| Formula | Symmetry | Theory | Remark | Result |
|---|---|---|---|---|
| rhombohedral W2Mo2C3O2 | R-3m | r2SCAN | - | cell volume V (hexagonal axes) 588.6 Å³; number of formula units Z 6; volume per atom 10.90 Å³ |
| orthorhombic CaRhSn2 intermetallic | Cmcm | r2SCAN | - | unit cell volume (16 atoms) 355.6 Å³; volume per atom 22.23 Å³ |
| trigonal platinum aluminum telluride Pt2AlTe6 | P-31m | r²SCAN+D4 | - | volume of the conventional unit cell 239.5 Å³; number of formula units Z 1 |
| tetragonal Ga4P2AsSb | P-42m | PBEsol | - | unit cell volume 181.5 Å³; number of formula units Z 1 |
| rhombohedral CdGaSbS | R3m | optPBE-vdW | - | unit cell volume (hexagonal axes) 340.9 Å³; number of atoms in the cell 12 |
| hexagonal titanium dicarbide | P6/mmm | PBEsol | - | cell volume V 23.10 Å³; number of formula units Z 1 |
| tetragonal Ti6AgAu intermetallic | I4/mmm | PBE | - | unit-cell volume 272.6 Å³; number of atoms in the cell 16; volume per atom 17.04 Å³ |
| ZrSeN2S | I-4m2 | PBEsol | - | unit cell volume (10 atoms) 155.6 Å³ |
| hexagonal ordered GaSe0.5S0.5 | P-6m2 | r²SCAN+rVV10 | - | volume of the unit cell 184.8 Å³; number of atoms in the cell 8 |
| orthorhombic CSi3O8 | Fmm2 | PBE | - | conventional cell volume 755.7 Å³; number of formula units Z 4 |
| cubic calcium bismuth oxide Ca6BiO8 | Fm-3m | r2SCAN | - | volume of the conventional unit cell (Z = 4) 893.4 Å³ |
| tetragonal Ta8Rh intermetallic | I4/mmm | PBEsol | - | unit-cell volume (18 atoms) 307.9 Å³ |
| hexagonal rubidium manganese zinc fluoride RbMnZn3F9 | P-6c2 | PBE+U | - | unit cell volume 541.2 Å³; number of atoms in the cell 28 |
| monoclinic Hf10PdPt intermetallic | C2/m | r2SCAN | - | unit cell volume (Z = 2) 496.6 Å³ |
| hexagonal Lu2In intermetallic | P63/mmc | SevenNet-0 (machine-learned potential) | - | cell volume 159.9 Å³; number of formula units Z 2; volume per atom 26.65 Å³ |
| tetragonal Si4C3Ge | I-42m | TM | - | volume of the unit cell (Z = 2) 198.1 Å³ |
| ScTa2S4 | P21/m | r2SCAN | - | unit cell volume 283.9 Å³; number of formula units Z 2 |
| tetragonal La10CuAu intermetallic | I4/mmm | PBEsol | - | volume of the conventional unit cell (24 atoms) 730.9 Å³; volume per atom 30.46 Å³ |
| Fe3Co | P4/mmm | r2SCAN | - | cell volume V 46.00 Å³; number of atoms in the cell 4 |
| orthorhombic La(NH2)Te | Pnma | r²SCAN+rVV10 | - | conventional cell volume 378.6 Å³; number of formula units Z 4 |
| BaCaSc2O5 | P4/mmm | PBE | - | unit cell volume (Z = 1) 129.3 Å³; volume per atom 14.37 Å³ |
| rhombohedral Li4NBr | R-3m | LDA | - | unit cell volume (hexagonal axes) 234.1 Å³; number of formula units Z 3 |
| orthorhombic rubidium potassium oxide Rb2K4O3 | Immm | r2SCAN | - | cell volume V 412.2 Å³; number of atoms in the cell 18 |
| cubic Li2AuSn intermetallic | F-43m | r2SCAN | - | cell volume V 271.8 Å³; number of atoms in the cell 16; volume per atom 16.99 Å³ |
| Ca2BiTaO6 | Fm-3m | r2SCAN | - | unit-cell volume 604.5 Å³; number of atoms in the cell 40 |
| cubic molybdenum manganese carbide Mo4Mn2C | Fd-3m | PBE | - | cell volume 1465 Å³; number of formula units Z 16 |
| tetragonal zinc indium aluminum sulfide ZnInAlS4 | I-4 | r2SCAN | - | unit cell volume 317.9 Å³; number of formula units Z 2 |
| orthorhombic barium platinum iodide Ba2PtI2 | Pnma | r²SCAN+rVV10 | - | volume of the conventional unit cell 757.6 Å³; number of atoms in the cell 20 |
| hexagonal potassium bismuthide | P63/mmc | PBE | - | cell volume (Z = 2) 347.3 Å³ |
| Sn2GeSi | P3m1 | PBE | - | volume of the unit cell 115.2 Å³; number of formula units Z 1 |
| tetragonal Cs2AuSbI6 | P4/mmm | PET-MAD-S 1.6 (machine-learned potential) | - | unit cell volume 432.5 Å³; number of atoms in the cell 10 |
| monoclinic indium aluminum oxide InAl3O6 | C2/m | PBEsol | doubtful | conventional cell volume 215.2 Å³; number of formula units Z 2 |